Compound & Space group & Functional & Bulk modulus B [GPa] \\
\hline
Tl2GaGe2Si2BO12 & I-4 & r2SCAN & 56 \\
Fe$_{3}$Sc$_{2}$Si & No. 194 & r2SCAN & 126 \\
SnCu$_{6}$O$_{8}$ & No. 225 & r2SCAN+U & 149 \\
Ba$_{2}$H$_{2}$Br$_{3}$Cl & No. 6 & PET-MAD-S 1.6 (machine-learned potential) & 27 \\
RbCuAl(PO4)2 & P21/c & r2SCAN & 64 \\
RhMoTa$_{4}$ & No. 123 & r2SCAN & 235 \\
Ca3Cr2Si4O14 & C2/c & r2SCAN+U & 113 \\
Tl$_{2}$P$_{2}$S$_{6}$ & No. 71 & r2SCAN & 16 \\
NASICON-type Na$_{3}$Fe$_{2}$P$_{3}$O$_{12}$ & No. 15 & r2SCAN+U & 107 \\
NiSr$_{2}$O$_{3}$ & No. 71 & r2SCAN+U & 116 \\
V$_{3}$SnS$_{6}$ & No. 193 & r2SCAN & 53 \\
Y$_{4}$SrBaO$_{8}$ & No. 26 & r2SCAN & 124 \\